When electron carriers in AgAlO₂ (silver aluminate) [P6₃/mmc] is calculated with PBEsol on HSE06 bands, the conductivity effective mass m*a (300 K) is 1.1 m_0 and the conductivity effective mass m*σ along c (T = 300 K) is 0.27 m_0.